BaGdCuFeO5 (No. 99)
functional: r2SCAN+U
electron DOS mass m_de: 2.3 m_0
conduction-band effective DOS at room temperature: 8.6e+19 cm^-3
energy separation to the next conduction band of the same spin: 1.78 eV
effective mass of holes: 0.60 m_0
hole DOS effective mass: 2.5 m_0
valence band effective density of states N_v at room temperature: 9.9e+19 cm^-3

cubic YAG(110)/tetragonal AlInAs2(112) [zincblende (110)] junction
functional: r2SCAN+rVV10 with HSE06 band edges
band offset VBM(film) − VBM(substrate): -3.55 eV
band offset CBM(film) − CBM(substrate): 1.30 eV

WMnP2 (No. 194)
functional: r2SCAN meta-GGA
W 5d contribution to N(E_F) in states per eV per W atom: 0.47
Mn 3d contribution to N(E_F) in states per eV per Mn atom: 0.87
P 3p contribution to N(E_F) in states per eV per P atom: 0.10

CrFe2S4 (P-1)
functional: HSE06 hybrid DFT
magnetization M: 0.43 μB per atom

La2MgPdO6 (No. 148)
functional: r2SCAN meta-GGA
EFG V_zz (La): 10.8 ×10²¹ V/m²
lanthanum electric field gradient (EFG) asymmetry parameter: 0.00
La quadrupolar coupling magnitude: 54.0 MHz
position of the highest-frequency peak in the lanthanum NQR spectrum: 11.6 MHz
EFG V_zz (Mg): 0.39 ×10²¹ V/m²
magnesium electric field gradient (EFG) asymmetry parameter: 0.00

Y5Ga2Pb13 (No. 25)
functional: r2SCAN meta-GGA
ΔH_f: -0.36 eV atom⁻¹

In3TaO7 (C2221)
functional: r2SCAN meta-GGA
D_calc: 7.71 g cm⁻³
energy relative to the most stable decomposition products: 114 meV per atom
cohesive energy (E_coh): 5.35 eV atom⁻¹

LiAgCu2Br4 (No. 121)
functional: r2SCAN+rVV10
Br quadrupolar coupling magnitude: 67.8 MHz
position of the highest-frequency peak in the bromine NQR spectrum: 35.7 MHz

Rb3Pa2H2O5 (No. 139)
functional: HSE06 hybrid DFT
largest absolute integrated magnetization in any Pa atomic sphere: 0.39 Bohr magnetons

Mg3HfTi2Pt6 (Cmmm)
functional: MACE-MPA-0 (machine-learned potential)
remark: doubtful: it relaxed to a cell whose proportions differ from the given one's by over 8%; without LO-TO splitting
highest optical phonon frequency at Γ: 274 cm-1

Sn3HfS3Se5 (No. 156), +2% biaxial strain in the (0001) plane
functional: rev-vdW-DF2
energy at which optical absorption first reaches 10 per micrometre: 1.533 eV
optical reflectivity at a wavelength of 589 nm: 39.06 %
refractive index at 589 nm: 3.846
extinction coefficient at 589 nm: 1.326
refractive index at 193 nm: 1.352
extinction coefficient at 193 nm: 2.318

HfTaPd6 (No. 194)
functional: r2SCAN meta-GGA
reflectivity for light of wavelength 450 nm: 60 %
reflectivity for light of wavelength 550 nm: 61 %
reflectivity for light of wavelength 633 nm: 57 %
reflectivity for light of wavelength 650 nm: 56 %

Sc6PuO12 (R-3)
functional: r2SCAN+U
E_above_hull: 38 meV per atom
D_calc: 5.23 g cm⁻³

MoPd3 (No. 59)
functional: r2SCAN meta-GGA
magnetization M: 0.00 μB per atom

interface of Ba0.5Pb0.5TiO3 with lanthanum scandate, coherently strained to (001)-oriented Ba0.5Pb0.5TiO3
functional: a dielectric-dependent hybrid + SOC
band offset VBM(first layer) − VBM(second layer): 0.783 eV
calculated band gap E_g of the first layer: 2.553 eV
calculated band gap E_g of the second layer: 6.208 eV

ZrAsTe (Immm), no spin
functional: r2SCAN+rVV10
D_calc: 6.85 g cm⁻³
cohesive energy (E_coh): 4.89 eV atom⁻¹
D(E_F): 0.113 per eV per atom